Simulation summary

According to DFT-HSE06, orthorhombic RhAsS (#29) has a cell volume V (Z = 4) of 192.4 Å³.
At the DFT (LDA) level, rhombohedral MgZnSe₂ (#160) shows a volume of the conventional unit cell (hexagonal axes) of 287.7 Å³, a number of formula units Z of 3 and a volume per atom of 23.97 Å³.
At the r2SCAN+rVV10 level, monoclinic TlAuI₃ (#12) shows a volume of the unit cell (Z = 4) of 752.6 Å³.
According to r2SCAN+rVV10, Ga2Te3 (Cc) has a volume of the unit cell (20 atoms) of 628.8 Å³ and a volume per atom of 31.44 Å³.
According to DFT-PBE, tetragonal barium metaplumbate has a unit cell volume (Z = 4) of 338.2 Å³ and a volume per atom of 16.91 Å³.
According to DFT-r2SCAN, orthorhombic MgIr₆Al₅ (#71) has a cell volume V (24 atoms) of 324.7 Å³.
At the DFT-PBEsol level, tetragonal Ge₈S₃Se₄Te (#123) shows a unit cell volume of 339.3 Å³ and a number of formula units Z of 1.
At the DFT-r2SCAN level, Nb3MoRu2 (Cmmm) shows a conventional cell volume of 192.4 Å³ and a number of atoms in the cell of 12.
At the DFT-r2SCAN level, ReB2-type WB2 (P63/mmc) shows a unit cell volume of 57.12 Å³ and a number of atoms in the cell of 6.
According to DFT-r2SCAN, cubic ScRuRhSb (#216) has a unit cell volume (Z = 4) of 261.6 Å³.
According to HSE06+D3, InSeCl (Pnnm) has a volume of the conventional unit cell (12 atoms) of 327.5 Å³.
According to PET-MAD-S 1.6+D3(BJ) (machine-learned potential), elpasolite (NaK₂AlF₆) has a volume of the conventional unit cell (Z = 4) of 519.1 Å³.
According to r2SCAN+D3(BJ), rhombohedral YCdNS (#166) has a cell volume (hexagonal axes) of 465.1 Å³ and a number of formula units Z of 6.
At the PET-OMAD-S (machine-learned potential) level, trigonal Hf₂Zr₃TaN₆ (#156) shows a volume of the unit cell (Z = 1) of 136.3 Å³.
At the DFT-PBEsol level, rhombohedral Zn₄GaAl₇ (#160) shows a volume of the unit cell (hexagonal axes) of 628.3 Å³ and a number of formula units Z of 3.
At the PBE+D3(BJ) level, monoclinic W₂S₃Se (#11) shows a cell volume V of 216.5 Å³ and a number of formula units Z of 2.
According to DFT-PBEsol, trigonal AgCrTe₂ (#164) has a unit-cell volume (Z = 1) of 91.09 Å³ and a volume per atom of 22.77 Å³.
According to r2SCAN+SOC, rhombohedral FrYS₂ (#166) has a volume of the conventional unit cell (hexagonal axes) of 359.1 Å³, a number of formula units Z of 3 and a volume per atom of 29.93 Å³.
According to DFT-PBE, ruthenium has a unit-cell volume (2 atoms) of 27.47 Å³.
At the DFT-PBEsol level, tetragonal Mo₆IrAl (#123) shows a unit-cell volume of 119.9 Å³, a number of formula units Z of 1 and a volume per atom of 14.99 Å³.
At the DFT-r2SCAN level, trigonal Hg₃Sc₇N₆ (#164) shows a volume of the conventional unit cell (16 atoms) of 224.0 Å³.
At the r2SCAN+rVV10 level, orthorhombic CsSrInSe₃ (#63) shows a unit cell volume of 835.0 Å³ and a number of atoms in the cell of 24.
At the r2SCAN+rVV10 level, tetragonal vanadium oxydifluoride (#129) shows a conventional cell volume (8 atoms) of 109.4 Å³.
According to DFT-r2SCAN, Pb2SeTe (P4mm) has a volume of the conventional unit cell of 130.8 Å³ and a number of formula units Z of 1.
According to DFT-r2SCAN, NiAs-type PtBi (P63/mmc) has a cell volume V of 92.09 Å³ and a number of atoms in the cell of 4.
At the DFT-r2SCAN level, Ag2LiAsTe4 (I-4) shows a volume of the conventional unit cell (Z = 2) of 496.1 Å³.
At the optB88-vdW level, monoclinic Ni₂ZrGeN₄ (#8) shows a volume of the conventional unit cell (Z = 2) of 248.5 Å³ and a volume per atom of 15.53 Å³.
At the DFT-r2SCAN level, orthorhombic Sr₃PtTe₄ (#51) shows a conventional cell volume of 559.5 Å³ and a number of atoms in the cell of 16.
At the r2SCAN+rVV10 level, trigonal Sc₃SbSe₂ (#164) shows a unit cell volume of 130.3 Å³, a number of formula units Z of 1 and a volume per atom of 21.71 Å³.
At the DFT-r2SCAN level, Mn8Sn5 (Pnma) shows a unit cell volume (52 atoms) of 959.4 Å³.
At the PET-OMat-S (machine-learned potential) level, cubic CsO₄Cl (#216) shows a unit cell volume of 529.9 Å³, a number of formula units Z of 4 and a volume per atom of 22.08 Å³.
At the PET-MAD-S 1.6 (machine-learned potential) level, L12 Mg₃In shows a cell volume of 88.70 Å³, a number of atoms in the cell of 4 and a volume per atom of 22.17 Å³.